First-principles data

With EAM (force field), we obtain for L12 FeNi3 (Pm-3m) a unit cell volume (4 atoms) of 44.40 Å³. With r²SCAN, we obtain for monoclinic CuAlSSe (Cc) a unit cell volume (Z = 4) of 318.2 Å³. Calculations on orthorhombic YCrS3 (Pnma) with r²SCAN yield a unit cell volume (Z = 4) of 363.8 Å³. With r²SCAN+U, we obtain for monoclinic KCuVOF5 (Cc) a unit cell volume (Z = 4) of 530.6 Å³. With HSE06, we obtain for monoclinic Ca2NbMoO6 (P21/c) a unit cell volume of 241.8 Å³, a number of formula units Z of 2 and a volume per atom of 12.09 Å³. With PBE, we obtain for tetragonal cadmium orthosilicate (I4/mmm) a unit cell volume of 152.3 Å³, a number of atoms in the cell of 14 and a volume per atom of 10.88 Å³. With PBEsol, we obtain for tetragonal strontium lanthanum gallate (I4mm) a unit cell volume (Z = 2) of 183.8 Å³. Calculations on rhombohedral RuCoSi2Sb2 (R3m) with SevenNet-l3i5 (machine-learned potential) yield a unit cell volume (hexagonal axes) of 311.1 Å³, a number of atoms in the cell of 18 and a volume per atom of 17.28 Å³. With HSE06, we obtain for triclinic AgInTe4 (P-1) (remark: doubtful) a unit cell volume (6 atoms) of 192.0 Å³. With PET-OMAD-S (machine-learned potential), we obtain for orthorhombic TaNb2 (Cmcm) a unit cell volume (Z = 4) of 211.0 Å³. Calculations on orthorhombic C4H6I2N2Zn (Cmcm) with rVV10 yield a unit cell volume of 1005 Å³ and a number of atoms in the cell of 60. With r²SCAN+D4, we obtain for Al3PBiSb (P3m1) a unit cell volume (Z = 2) of 322.9 Å³.